| Formula | Space group | Method | Result |
|---|---|---|---|
| Se1 Te1 W1 | P-3m1, no. 164 | r2SCAN+D4 | unit cell volume (6 atoms) 139.6 Å³ |
| Rb3USe4 | P2/c | r2SCAN+rVV10 | unit cell volume (Z = 2) 554.6 Å³; volume per atom 34.66 Å³ |
| Ga2 Mg2 O2 Se3 | P-3m1, no. 164 | HSE06+D3(BJ) | unit cell volume 158.7 Å³; number of formula units Z 1 |
| HfVPt2 | Imma | DFT (r2SCAN) | unit cell volume (Z = 4) 263.2 Å³ |
| Sr12LaLu23O48 | Cm | DFT (r2SCAN) | unit-cell volume 2387 Å³; number of atoms in the cell 168; volume per atom 14.21 Å³ |
| NaInF4 | I41/amd | hybrid DFT (HSE06) | unit-cell volume 291.1 Å³; number of formula units Z 4 |
| Zr-Nb-Ir compound ZrNbIr10 | C2/m, no. 12 | r2SCAN+rVV10 | volume of the conventional unit cell (24 atoms) 354.0 Å³; volume per atom 14.75 Å³ |
| Ba2 C2 S1 | P4/nmm, no. 129 | DFT (r2SCAN) | cell volume 273.1 Å³; number of formula units Z 2 |
| Cl3 O10 P5 | Cm, no. 8 | r2SCAN+D4 | unit cell volume 636.8 Å³; number of atoms in the cell 36 |
| Ca2 La4 Mn2 N1 O1 | I4/mmm, no. 139 | PET-OMat-S (machine-learned potential) | cell volume 516.5 Å³; number of formula units Z 2; volume per atom 25.82 Å³ |
| W-Ni compound WNi | R-3m, no. 166 | DFT (PBEsol) | volume of the unit cell (hexagonal axes, 6 atoms) 80.08 Å³ |
| Ca-Ag-Al compound Ca2AgAl7 | P-4m2, no. 115 | DFT (r2SCAN) | volume of the unit cell (10 atoms) 207.5 Å³; volume per atom 20.75 Å³ |
| SnIrS3 | P21/m | r2SCAN+rVV10 | volume of the conventional unit cell (10 atoms) 201.4 Å³ |
| SrAg4Sb2 | R-3m | DFT (PBEsol) | conventional cell volume (hexagonal axes, Z = 3) 472.2 Å³ |
| silver neptunium oxide (AgNpO4) | R-3m, no. 166 | DFT (r2SCAN) | cell volume (hexagonal axes, Z = 3) 232.2 Å³ |
| Pt3Ga3Ge4 | Im-3m | DFT (r2SCAN) | unit cell volume (Z = 4) 685.2 Å³; volume per atom 17.13 Å³ |